Simulation summary

[r2SCAN meta-GGA] hexagonal Y2CoAl3 (P6_3/mmc): density of states at the Fermi level = 0.50 per eV per atom
[r2SCAN meta-GGA] Mg4PtCu (I422): ωp = 6.08 eV, r.m.s. Fermi speed = 8.72 ×10⁵ m/s, ρλ = 12.6 ×10⁻¹⁶ Ω m², smallest principal plasma frequency = 5.06 eV, maximum plasma frequency = 6.53 eV, best-axis ρλ = 11.2 ×10⁻¹⁶ Ω m²
[HSE12s] Ti2Co3Al (P4/mmm) (remark: doubtful): theoretical band gap = 0.0 eV
[r2SCAN+rVV10] hexagonal Ba3InBi3 (P6_3/m): magnitude of CQ(In) = 471 MHz, position of the highest-frequency peak in the indium NQR spectrum = 78.6 MHz, bismuth electric field gradient (Vzz) = 63.3 ×10²¹ V/m², asymmetry parameter η of the Bi EFG tensor = 0.37, magnitude of CQ(Bi) = 645 MHz, position of the highest-frequency peak in the bismuth NQR spectrum = 106 MHz
[r2SCAN+U] Cs2PbFeI5F (Cm): enthalpy of formation = -1.3 eV atom⁻¹
[ensemble Monte Carlo (on r2SCAN's valleys corrected by HSE06)] BeSiS3 (C2221), bands: hse06, direction: fastest, kelvin: 300, field: 20, length: 50: Monte Carlo electron mobility along the field = 360 cm2/V·s
[r2SCAN meta-GGA] trigonal NbTi2SiC4 (P3m1): volume per atom = 13 Å³/atom
[r2SCAN meta-GGA] tetragonal Sc5Bi4Te (I4/m): intrinsic resistivity at 300 K = 25 micro-ohm cm